First-principles data

1. hexagonal Hf3Ti3BBi2 [P-62m]: r²SCAN magnetic moment per formula unit 0.00 μB
2. tetragonal Fe4Co3Ni [I4/mmm]: SOGGA11 (remark: another spin order may be lower) magnetic moment per formula unit 16.35 μB
3. tetragonal CeNiGa6 [P4/mmm]: r²SCAN magnetic moment per formula unit 0.00 μB
4. rhombohedral LuSc3Mo4C8 [R-3m]: r²SCAN magnetic moment per formula unit 0.00 μB
5. trigonal BaCuMnF6 [P-31c]: PBE+U (remark: another spin order may be lower) magnetic moment per formula unit 4.00 μB
6. orthorhombic Mn2SnS4 [Cmmm]: r²SCAN magnetic moment per formula unit 0.00 μB
7. WMo2VS8 [P-6m2]: PBE+D3(BJ) (remark: another spin order may be lower) magnetic moment per formula unit 0.78 μB
8. Li2SmAu3 [P4/mmm]: r²SCAN (remark: 4f moments left out) magnetic moment per formula unit 0.00 μB
9. VO2 [C2/m]: LDA magnetic moment per formula unit 1.00 μB
10. monoclinic Sr2RuHgO6 [C2/m]: HSE06 (remark: another spin order may be lower) magnetic moment per formula unit 2.0 μB
11. orthorhombic Sr2VGaO5 [Ima2]: r²SCAN magnetic moment per formula unit 0.00 μB
12. tetragonal Tb2O2Te [I4/mmm]: PBEsol (remark: other calculations of this phase find no net moment) magnetic moment per formula unit 12.0 μB
13. tetragonal YSc15Zr4 [P4/mmm]: r²SCAN magnetic moment per formula unit 0.00 μB
14. MnFeCo3Pd3 [C2/m]: r²SCAN (remark: another spin order may be lower) magnetic moment per formula unit 13.99 μB
15. orthorhombic BaSbS2F [Pmn21]: r2SCAN+rVV10 magnetic moment per formula unit 0.00 μB
16. Ag3Co [I4/mmm]: LDA (remark: not the ground state) magnetic moment per formula unit 1.62 μB
17. La4Ac2O6Te3 [I4/mmm]: r²SCAN magnetic moment per formula unit 0.00 μB
18. hexagonal Nb2PdAl3 [P63/mmc]: r²SCAN magnetic moment per formula unit 0.00 μB
19. cubic MgZrIrGa [F-43m]: r²SCAN magnetic moment per formula unit 0.00 μB
20. DyFeO3 orthoferrite: PBE+U (remark: in its own antiferromagnetic order; 4f moments left out) magnetic moment per formula unit 0.00 μB
21. LiEr2Pd6 [Fm-3m]: r²SCAN (remark: 4f moments left out) magnetic moment per formula unit 0.00 μB
22. Bi2MnTe4 [R-3m]: optB88-vdW magnetic moment per formula unit 0.00 μB
23. tetragonal Ta4FeNi [P4/mcc]: r²SCAN magnetic moment per formula unit 0.79 μB
24. KNaAg2(CO3)2 [P1]: r²SCAN magnetic moment per formula unit 0.00 μB